First-principles data

Compound & Symmetry & Method & Result \\
\hline
Rb2BaMnI6 & R-3 & r2SCAN+U+rVV10 & mean atoms-in-molecules (AIM) basin volume for Rb 31.7 Å3; mean atoms-in-molecules (AIM) basin volume for Ba 29.3 Å3; mean atoms-in-molecules (AIM) basin volume for Mn 13.7 Å3; mean atoms-in-molecules (AIM) basin volume for I 55.9 Å3 \\
BaSr$_{2}$Zn$_{3}$ & P4/mmm & DFT (r2SCAN) & mean atoms-in-molecules (AIM) basin volume for Ba 30.8 Å3; mean atoms-in-molecules (AIM) basin volume for Sr 22.3 Å3; mean atoms-in-molecules (AIM) basin volume for Zn 36.4 Å3 \\